Calculated properties

- Co3Ga [Fm-3m], (100) surface, ending in half a plane of Co over CoGa: DFT-r2SCAN work function Φ 4.65 eV
- Sc5Ir4In [P4/mmm], (110) surface, 8.8 Å film: DFT-r2SCAN work function Φ 3.97 eV
- Be2HfN2 [R-3m], (0001) surface: DFT-r2SCAN work function Φ 2.85 eV
- ZrTi [No. 38], (011) surface, outermost layer Ti, subsurface Zr: DFT-r2SCAN work function Φ 3.58 eV
- Ba2SrAs4 [No. 43], (101) surface, outermost layer 2 As, subsurface Sr: r2SCAN+rVV10 work function Φ 3.72 eV
- Hf4FeCo [No. 97], (110) surface, outermost layer a half-occupied layer of Hf, subsurface Hf: DFT-r2SCAN work function Φ 3.43 eV
- Ta5B6 [No. 65], (111) surface: DFT-r2SCAN work function Φ 4.33 eV
- Y5N [No. 166], (11-20) surface, film 6.9 angstroms in thickness: v2-sregTM work function Φ 3.07 eV